1. Pb3Au2Ca3 [P-62m]: r²SCAN average QTAIM charge of Ca 1.39 e, average QTAIM charge of Au -1.28 e, average QTAIM charge of Pb -0.54 e